First-principles data

Q: What does rev-vdW-DF2 give for tetragonal potassium dioxide?
A: The cell volume (Z = 2) is 99.60 Å³.

Q: What does r²SCAN+U give for Ba8Mn8O21 [#6]?
A: The cell volume (Z = 1) is 526.9 Å³.

Q: What does r²SCAN+SOC give for half-Heusler TiPtGe [#216]?
A: The cell volume (Z = 4) is 210.3 Å³ and the volume per atom is 17.53 Å³.

Task: estimate the LDA result for ScPd2In2 [#164].
Answer: cell volume 94.26 Å³, number of atoms in the cell 5 and volume per atom 18.85 Å³